Na2YSbO4 (P2/m, No. 10)
functional: GGA-PBEsol
polycrystalline transverse sound velocity: 3.174 km/s
Debye temperature (elastic): 437.1 K

Ba3SrCu2O6 (C2, No. 5)
functional: MACE-MPA-0 (machine-learned potential)
polycrystalline transverse sound velocity: 2.721 km/s
Debye temperature (elastic): 351.7 K

Hg2Zn6S6TeSe (Pm, No. 6)
functional: MACE-MPA-0+D3(BJ) (machine-learned potential)
polycrystalline transverse sound velocity: 1.805 km/s
Debye temperature (elastic): 216.4 K

NiAu3In8 (Pm-3m, No. 221)
functional: PET-OMAD-S (machine-learned potential)
polycrystalline transverse sound velocity: 1.541 km/s
Debye temperature (elastic): 183.8 K

Zr6IrBiSb (P-6, No. 174)
functional: PET-OMat-S (machine-learned potential)
polycrystalline transverse sound velocity: 2.295 km/s
Debye temperature (elastic): 271.1 K

BaMoS3 (Pm-3m, No. 221)
functional: r²SCAN
remark: doubtful
polycrystalline transverse sound velocity: 2.733 km/s
Debye temperature (elastic): 325.2 K

ZrTiZnN (P2/m)
functional: PET-OMat-S (machine-learned potential)
polycrystalline transverse sound velocity: 3.452 km/s
Debye temperature (elastic): 463.4 K

K3RbAu2Sb2 (Pm, No. 6)
functional: r²SCAN
polycrystalline transverse sound velocity: 1.268 km/s
Debye temperature (elastic): 129.2 K

MgSbS2I (C2/m, No. 12)
functional: GGA-PBEsol
polycrystalline transverse sound velocity: 2.329 km/s
Debye temperature (elastic): 265.2 K

K4NaLi3S2Se2 (Fmm2, No. 42)
functional: PET-OMAD-S (machine-learned potential)
polycrystalline transverse sound velocity: 2.477 km/s
Debye temperature (elastic): 285.6 K

MgCdTe2 (Amm2, No. 38)
functional: GGA-PBEsol
polycrystalline transverse sound velocity: 1.375 km/s
Debye temperature (elastic): 141.7 K

Ag2CdHg3Al2S8 (C2, No. 5)
functional: PET-OMat-S (machine-learned potential)
polycrystalline transverse sound velocity: 1.540 km/s
Debye temperature (elastic): 178.3 K

Cu2Al2SeSTe2 (C2)
functional: PET-OMat-S (machine-learned potential)
polycrystalline transverse sound velocity: 2.342 km/s
Debye temperature (elastic): 270.1 K

Mn2CrGeS6 (R3, No. 146)
functional: GGA-PBEsol
polycrystalline transverse sound velocity: 3.716 km/s
Debye temperature (elastic): 491.8 K

MnSnAl (P4_2/mmc, No. 131)
functional: GGA-PBEsol
polycrystalline transverse sound velocity: 3.113 km/s
Debye temperature (elastic): 394.7 K

Cs3RbTlBr5 (P1, No. 1)
functional: HSE12s
polycrystalline transverse sound velocity: 1.197 km/s
Debye temperature (elastic): 111.2 K

Cu2Mn2Ga2Se5S (P1, No. 1)
functional: PET-OMat-S (machine-learned potential)
remark: not the ground state
polycrystalline transverse sound velocity: 2.108 km/s
Debye temperature (elastic): 248.4 K

LiTaNb2O8 (Cm, No. 8)
functional: GGA-PBEsol
polycrystalline transverse sound velocity: 3.054 km/s
Debye temperature (elastic): 430.5 K

MgZnFe2Pd12 (I4/mmm, No. 139)
functional: SevenNet-l3i5 (machine-learned potential)
polycrystalline transverse sound velocity: 2.469 km/s
Debye temperature (elastic): 334.5 K

Sc2TaNbO8 (Immm, No. 71)
functional: GGA-PBEsol
polycrystalline transverse sound velocity: 4.037 km/s
Debye temperature (elastic): 589.5 K

Mn4PtPd2Ni3 (P4mm, No. 99)
functional: r²SCAN
polycrystalline transverse sound velocity: 2.584 km/s
Debye temperature (elastic): 361.9 K

Y3NbO7 (Cmcm, No. 63)
functional: GGA-PBEsol
polycrystalline transverse sound velocity: 3.967 km/s
Debye temperature (elastic): 560.8 K

LaMn2Ga2 (I4/mmm, No. 139)
functional: GGA-PBEsol
remark: not the ground state
polycrystalline transverse sound velocity: 2.135 km/s
Debye temperature (elastic): 271.0 K

Nb3Ru6MnFe2 (Immm, No. 71)
functional: PET-OMat-S (machine-learned potential)
polycrystalline transverse sound velocity: 2.952 km/s
Debye temperature (elastic): 400.8 K